DFT results

## TlAsS2 (P-1), sheet, 1 layer
rev-vdW-DF2 results
energy of cleavage: 0.41 J m-2

## orthorhombic C3H10N2TeZn (Pbcm, no. 57)
r2SCAN+rVV10 results
number of 2p electrons per carbon atom in filled states: 2.9
VBM-referenced center of mass of the occupied C 2p partial DOS: -6.02 eV
number of 5s electrons per tellurium atom in filled states: 1.9
VBM-referenced center of mass of the occupied Te 5s partial DOS: -9.72 eV
number of 5p electrons per tellurium atom in filled states: 5.2
VBM-referenced center of mass of the occupied Te 5p partial DOS: -0.80 eV